r²SCAN gives a (210)-oriented AlNbHf2 surface [Fm-3m] a vacuum work function of 3.85 eV.
r²SCAN+rVV10 gives OsClF3 [P-1] a principal EFG component Vzz at the Cl site of 19.1 ×10²¹ V/m², an asymmetry parameter η of the Cl EFG tensor of 0.34, a Cl quadrupolar coupling constant CQ (absolute value) of 37.7 MHz and a highest ν_NQR(Cl) of 19.2 MHz.
r²SCAN predicts that RuGaLi4O6 [C2] has a mh* (∥ b) of 2.9 m0, a hole effective mass at 14 degrees from the crystallographic a direction of 6.5 m0 and a m* of holes at 14° from the normal to (001) of 9.7 m0.
r²SCAN + spin-orbit coupling gives holes in TiSn2O4 [P42/mbc] (remark: The undoped crystal's own electrons and holes change the coefficient by 10 μV/K or more up to 10¹⁸ per cm³ at 900 K, and the second set's often at heavier doping and lower temperature too. Those values hang on the gap, and on giving electrons and holes the same relaxation time. r2SCAN usually makes a gap too narrow) a thermoelectric power at 600 K and a carrier density of 1e+18 cm⁻³ of 694 μV K⁻¹, a thermoelectric power at 600 K and a carrier density of 1e+19 cm⁻³ of 495 μV K⁻¹, a thermoelectric power at 600 K and a carrier density of 1e+20 cm⁻³ of 299 μV K⁻¹ and a thermoelectric power at 600 K and a carrier density of 1e+21 cm⁻³ of 120 μV K⁻¹.
r²SCAN with HSE06 band edges predicts that the Ir2Si/SiGe(110) interface has a Schottky barrier to the conduction band of 0.818 eV and a Schottky barrier to the valence band of 0.217 eV.
r²SCAN predicts that Ti2MnPt2CuGa2 [P-4m2] has an atomic volume of 14.5 Å³/atom.
r²SCAN+rVV10 gives PdTeICl [P-1] an atomic volume of 27.4 Å³/atom.
r²SCAN gives La2Rh2Au [Cmmm] a critical temperature for superconductivity with Coulomb parameter μ* = 0.10 of 2.2 K and a critical temperature for superconductivity with Coulomb parameter μ* = 0.16 of 1.1 K.